DFT-r2SCAN predicts that YSc2MgPt4 (R-3m) has a G of 34.9 GPa, a tensile modulus of 95.1 GPa, a Poisson's ratio of 0.36, a ρ_calc of 11.2 g cm⁻³, a modulus of hydrostatic compression of 107 GPa and a universal anisotropy index A^U of 1.3.
DFT-r2SCAN predicts that tetragonal Ca2Cu4Ga3Si (P-4m2) has a G of 32.7 GPa, a tensile modulus of 86.8 GPa, a Poisson's ratio of 0.33, a ρ_calc of 5.57 g cm⁻³, a modulus of hydrostatic compression of 82.1 GPa and a universal anisotropy index A^U of 0.35.
r²SCAN+U gives monoclinic CuNbO3 (C2/m) a G of 25 GPa and a tensile modulus of 65 GPa.
DFT-r2SCAN gives monoclinic BiMgO3 (P21/c) a G of 64.6 GPa, a tensile modulus of 168 GPa, a Poisson's ratio of 0.30, a ρ_calc of 7.30 g cm⁻³, a modulus of hydrostatic compression of 139 GPa and a universal anisotropy index A^U of 0.28.
r²SCAN+rVV10 predicts that Sr2CaZn2Ge2 (R-3m) has a G of 24.6 GPa, a tensile modulus of 60.9 GPa, a Poisson's ratio of 0.24, a ρ_calc of 4.21 g cm⁻³, a modulus of hydrostatic compression of 36.8 GPa and a universal anisotropy index A^U of 2.4.
DFT-r2SCAN predicts that YAlF6 (Fm-3m) has a G of 43.9 GPa, a tensile modulus of 115 GPa, a Poisson's ratio of 0.31, a ρ_calc of 3.04 g cm⁻³, a modulus of hydrostatic compression of 100 GPa and a universal anisotropy index A^U of 4.8.
DFT-r2SCAN gives monoclinic SrCa3Cd2O6 (C2/m) a G of 63 GPa and a tensile modulus of 161 GPa.
r²SCAN+rVV10 predicts that orthorhombic K3InAs2 (Ibam) has a G of 10 GPa and a tensile modulus of 25 GPa.